Computed values

According to r2SCAN, VMo3N4 (space group P-6m2) has a volume of the conventional unit cell of 77.88 Å³ and a number of formula units Z of 1.

According to PBEsol, InAlSe2 (space group C2/c, no. 15) has a volume of the conventional unit cell of 402.5 Å³ and a number of formula units Z of 4.

According to r2SCAN+rVV10, RbAg2TaSe4 (space group I222, no. 23) has a volume of the conventional unit cell (16 atoms) of 453.6 Å³.

At the r2SCAN level, filled skutterudite ThPt4Ge12 shows a volume of the conventional unit cell of 642.3 Å³, a number of atoms in the cell of 34 and a volume per atom of 18.89 Å³.

According to r2SCAN, Mg5ZnSb4 (space group P3m1) has a volume of the conventional unit cell of 253.6 Å³ and a number of atoms in the cell of 10.

At the r2SCAN+D3(BJ) level, TaW3S4Se4 (space group Imm2, no. 44) shows a volume of the conventional unit cell (Z = 2) of 471.1 Å³ and a volume per atom of 19.63 Å³.

According to HSE06, ScNbGa (space group P4/nmm, no. 129) has a volume of the conventional unit cell (6 atoms) of 116.4 Å³.

At the r2SCAN level, TiCrPd4 (space group C2/m, no. 12) (remark: not the ground state; doubtful) shows a volume of the conventional unit cell of 178.7 Å³ and a number of atoms in the cell of 12.

According to PBE, LiSnCl3 (space group R-3, no. 148) has a volume of the conventional unit cell (hexagonal axes) of 790.2 Å³ and a number of formula units Z of 6.

According to r2SCAN+rVV10, SnPO3 (space group P-3, no. 147) has a volume of the conventional unit cell of 171.4 Å³ and a number of formula units Z of 2.

According to r2SCAN, Ac6IrO12 (space group R-3, no. 148) has a volume of the conventional unit cell (hexagonal axes, Z = 3) of 1004 Å³.

At the PET-OMAD-S (machine-learned potential) level, TiPtSi (space group Pnma, no. 62) shows a volume of the conventional unit cell (Z = 4) of 174.4 Å³.

At the r2SCAN level, W2Ru5BeB2 (space group P4/mbm, no. 127) shows a volume of the conventional unit cell (20 atoms) of 236.4 Å³.

According to PBE+U, MnNiV4O12 (space group C2, no. 5) has a volume of the conventional unit cell (36 atoms) of 518.4 Å³.

According to PBE, GeTe (space group F-43m, no. 216) has a volume of the conventional unit cell (8 atoms) of 308.4 Å³.

At the r2SCAN level, Pb2ZnO3 (space group P-3m1, no. 164) shows a volume of the conventional unit cell (Z = 1) of 88.36 Å³ and a volume per atom of 14.73 Å³.

According to r2SCAN, GeSnSTe (space group R3m) has a volume of the conventional unit cell (hexagonal axes, 24 atoms) of 643.6 Å³.

At the LDA level, SnGe2SiO8 (space group C2/m) shows a volume of the conventional unit cell of 224.8 Å³ and a number of atoms in the cell of 24.

According to PBEsol, Fe3Sn (space group Fm-3m) has a volume of the conventional unit cell of 206.8 Å³ and a number of formula units Z of 4.

At the r2SCAN level, Hf2Co2Pt (space group P4/mbm) shows a volume of the conventional unit cell (Z = 2) of 154.6 Å³.

According to r2SCAN+rVV10, Ag2AuBr6 (space group P2_1/c, no. 14) has a volume of the conventional unit cell of 503.1 Å³ and a number of atoms in the cell of 18.

At the r2SCAN level, PtCu2Zn5 (space group I4/mmm) shows a volume of the conventional unit cell of 211.4 Å³ and a number of formula units Z of 2.

According to PBE, NaGe2N3 (space group Cmc2_1, no. 36) has a volume of the conventional unit cell (Z = 4) of 302.4 Å³.

According to HSE06, EuMoO4 (space group I41/a) has a volume of the conventional unit cell of 352.3 Å³, a number of formula units Z of 4 and a volume per atom of 14.68 Å³.

At the LDA level, Pb3SSe2 (space group P-3m1, no. 164) shows a volume of the conventional unit cell of 159.2 Å³ and a number of formula units Z of 1.

According to r2SCAN+rVV10, LaAsO4 (space group I4_1/amd, no. 141) has a volume of the conventional unit cell of 356.2 Å³ and a number of formula units Z of 4.

At the PBEsol level, WTeO6 (space group P4/mmm, no. 123) shows a volume of the conventional unit cell of 109.5 Å³ and a number of formula units Z of 1.

At the r2SCAN level, beta-KBiP2Se6 shows a volume of the conventional unit cell (20 atoms) of 568.6 Å³.

At the PBE+D3(BJ) level, zinc blende MgS shows a volume of the conventional unit cell of 177.8 Å³, a number of atoms in the cell of 8 and a volume per atom of 22.22 Å³.

At the rVV10 level, 1T-HfSe2 (space group P-3m1, no. 164) shows a volume of the conventional unit cell (3 atoms) of 77.35 Å³ and a volume per atom of 25.78 Å³.

According to PBEsol, Fe6PdNi5 (space group Cmmm, no. 65) has a volume of the conventional unit cell of 269.0 Å³ and a number of atoms in the cell of 24.

According to SevenNet-0 (machine-learned potential), B2 CsBr has a volume of the conventional unit cell of 84.90 Å³, a number of atoms in the cell of 2 and a volume per atom of 42.45 Å³.